Calculated properties

At the r2SCAN level, monoclinic Ti₆Al₃C₂N (#8) (+2.4% biaxial strain in the (010) plane, other dimensions held) shows a lowest ω_opt(Γ) (< 0 if imaginary) of 154.5 cm⁻¹. According to r2SCAN, Fe5Ga2Al (I4/mmm) has a net magnetization of 1.52 Bohr magnetons per atom. According to PBEsol, cubic thallium monosulfide (TlS) (#225) has a formation energy of -0.22 eV atom⁻¹. As measured, TlS (I4/mcm) has a formation enthalpy of -52.72 kJ/mol (298 K). At the r2SCAN+rVV10 level, NiAs(101̄0) (P6₃/mmc) on a Sr₂NBr(101̄4) (R3̄m) substrate (remark: this method failed a lab check: work of separation) shows a work of separation per unit area of 0.93 J m-2. According to r2SCAN+rVV10, the laurionite-type barium hydroxide iodide (100) surface (H termination above Ba, from the bulk band edges) has a surface ionization energy of 5.17 eV. According to r2SCAN and HSE06, orthorhombic Ca₂Ru₂O₇ (#46) (remark: signs depend on the cell's orientation) has a piezo constant e15 of 0.34 C/m², a piezo constant e24 of 0.13 C/m², a piezo constant e31 of 0.34 C/m², a piezo constant e32 of -0.05 C/m² and a piezo constant e33 of 0.57 C/m². At the r2SCAN level, tetragonal Cs₂ZnF₅ (#123) (+2% biaxial strain in the (001) plane) shows a lowest ω_opt(Γ) (< 0 if imaginary) of 54.18 cm⁻¹. At the r2SCAN level, Li2Ac3OsO9 (P-3m1) shows a magnetic moment on the osmium atom of 0.50 μ_B. According to r2SCAN+rVV10, K3PaBr6 (P21/c) has an E_hull of 54 meV per atom, a crystal binding energy relative to isolated atoms of 3.66 eV atom⁻¹, a calculated density of 3.81 g/cc and a ΔH_f (incl. SOC) of -1.787 eV atom⁻¹. At the r2SCAN+rVV10 level, NaCl-type lanthanum monosulphide shows a cohesion energy of 6.12 eV atom⁻¹. In experiments on it, the cohesive energy is 281.16 kcal/mol. At the r2SCAN+rVV10 level, YCuO₂(112̄0) (P6₃/mmc) on a Te(101̄0) (P3₁21) substrate shows a work of separation per unit area of 0.49 J m-2, a shortest interatomic distance across the interface of 2.75 Å and an interface dipole of -0.45 eV. At the r2SCAN level, diffusion of interstitial titanium in hexagonal boron nitride (q = +2, unpaired electrons: 2) shows a 2D migration barrier in the (0 0 1) plane of 0.90 eV. According to r2SCAN, tetragonal Ba₃SrCa₂ (#123) has a crystal binding energy relative to isolated atoms of 1.97 eV atom⁻¹ and a calculated density of 2.83 g/cc. At the HSE06 level, monoclinic SnSbTe₃ (#11) shows a theoretical VBM–CBM gap of 0.00 eV. At the r2SCAN level, tetragonal HoPd₂Ge₂ (#139) shows a spectral width of the indefinite-permittivity range of 0.00 eV and a mean ε2 over 800–2500 nm (interband only, no Drude term) of 25. At the r2SCAN level, a self-trapped hole polaron in tetragonal AgBiF₄ (#123) shows a self-trapping energy of 1.46 eV, an energy level above the valence band maximum of 3.02 eV, a lattice deformation energy of 1.56 eV and a barrier height for site-to-site hopping of 0.41 eV. According to PBEsol, rhombohedral RbTlI₂ (#160) has a formation energy of -1.17 eV atom⁻¹. According to PBEsol, trigonal Ti₃ZrC₂As₂ (#156) has a bulk resistivity at room temperature of 38.3 μΩ-cm. According to r2SCAN with HSE06 band edges, S on N's site in BeCN2 (I-42d) has a ZPL of the conduction-band-to-defect transition (initial charge state 0) of 3.38 eV, a relaxation energy E_rel (electron capture, initial charge 0) of 2.90 eV, a ⟨ħω⟩ (e⁻ capture, initial q = 0) of 53 meV, a lower bound to the Huang-Rhys S factor for electron capture at a centre in charge state 0 of 54.4 and a classical NMP barrier (e⁻ capture, initial charge state 0) of 0.02 eV. According to r2SCAN, triclinic Mg₄ZrN₄ (#2) has an effective hole mass at 36 degrees from the direction perpendicular to the a–c plane of 1.9 m_e, a valence-band hole effective mass at an angle of 42° to the reciprocal axis a* of 2.8 m_e and a hole effective mass m_h* at 41° from [100] of 6.9 m_e. According to r2SCAN+rVV10, Ba2GeBi2 (P21/c) has an occupied Bi 6s band center relative to the valence band maximum of -10.44 eV, a number of electrons in occupied 6p states per Bi atom of 4.3 and an occupied Bi 6p band center relative to the valence band maximum of -1.69 eV. At the HSE06 level, the point defect Ga_Zr in orthorhombic zirconium(IV) oxide (ZrO₂) (#29) (remark: further charges may be stable) shows a (+1/-1) defect level above the top of the valence band of 1.24 eV and a (+1/-1) defect level below the bottom of the conduction band of 4.26 eV. According to r2SCAN, triclinic SmHfZr₄GeNbO₁₆ (#1) has a bulk modulus of 183 GPa. According to PET-OMat-S (machine-learned potential), tetragonal AgCu₈ (#139) has a mean atomic volume of 12.5 Å³ per atom.